Simulation summary

Within DFT (LDA), rock-salt sodium chloride (space group Fm-3m) is found to have a unit cell volume (8 atoms) of 166.0 Å³.
Within DFT-HSE06, ZnAu2AlBa (space group I-4m2) is found to have a unit cell volume of 233.2 Å³, a number of atoms in the cell of 10 and a volume per atom of 23.32 Å³.
FeS2I (space group C2/m) was studied in DFT-PBEsol, where its unit cell volume (Z = 2) equals 155.1 Å³.
ordered Zr0.6Ti0.4N (space group Immm) was studied in r²SCAN+D3(BJ)+SOC, where its unit cell volume (20 atoms) equals 219.2 Å³.
Within AM05, Y3CCl5 (space group P-62m) is found to have a unit cell volume of 204.6 Å³ and a number of formula units Z of 1.
Ga2AlMo3Sb3 (space group Fmm2) was studied in PET-OMAD-S (machine-learned potential), where its unit cell volume equals 607.8 Å³, its number of atoms in the cell equals 36 and its volume per atom equals 16.88 Å³.
In4Pd5Zr (space group P4/mmm) was studied in DFT-r2SCAN, where its unit cell volume equals 178.3 Å³ and its number of atoms in the cell equals 10.
Pt2CsS3 (space group R-3m) was studied in r²SCAN+rVV10, where its unit cell volume (hexagonal axes) equals 907.9 Å³ and its number of formula units Z equals 6.